Computed values

compound & symmetry & method & magnetic moment [Bohr magnetons per atom] \\
\hline
NiS4V2 & #227 & r²SCAN & 0.29 \\